LiCd2GaO4 (I-42m, #121) | HISS | unit cell volume 214.2 Å³ | number of atoms in the cell 16
AlW4 (I4/m, #87) | PET-OMat-S (machine-learned potential) | unit cell volume (Z = 2) 159.1 Å³
NdMnSi (P4/nmm, #129) | r²SCAN | unit cell volume 125.9 Å³ | number of formula units Z 2
ordered Mg0.5Hg0.5Se (P3m1, #156) | SevenNet-l3i5 (machine-learned potential) | unit cell volume (4 atoms) 115.9 Å³
corundum-type In2O3 | SevenNet-l3i5 (machine-learned potential) | unit cell volume (hexagonal axes, Z = 6) 398.2 Å³
CaBi2S4 (I-42d, #122) | r2SCAN+rVV10 | unit cell volume (Z = 4) 674.8 Å³
Ba4Fe3TiO12 (Cm, #8) | r²SCAN | unit cell volume (Z = 2) 528.0 Å³
Mg2Cd3InCu2 (C222, #21) | vdW-DF-C09 | unit cell volume (16 atoms) 288.0 Å³ | volume per atom 18.00 Å³
ordered In0.75Ga0.25N (Pm, #6) | GGA-PBEsol | unit cell volume 117.2 Å³ | number of atoms in the cell 8
ZrTiN2 (R-3m, #166) | GGA-PBEsol | unit cell volume (hexagonal axes) 127.0 Å³ | number of formula units Z 3
ScCo6Ge6 (P6/mmm, #191) | LDA | unit cell volume 160.2 Å³ | number of formula units Z 1
RbFe3Mo2O11 (P321) | r2SCAN+U | unit cell volume 258.7 Å³ | number of formula units Z 1 | volume per atom 15.22 Å³
CsHTe (P2_1/m, #11) | r²SCAN | unit cell volume (6 atoms) 238.9 Å³
TiPtS4 (P2/m, #10) | LDA | unit cell volume (Z = 1) 104.9 Å³ | volume per atom 17.48 Å³
Gd2CuPtAl8Ge4 (C2/m, #12) | GGA-PBEsol | unit cell volume (32 atoms) 607.4 Å³ | volume per atom 18.98 Å³
Sc3BiSeTe5 (Cm) | r2SCAN+rVV10 | unit cell volume (Z = 2) 605.3 Å³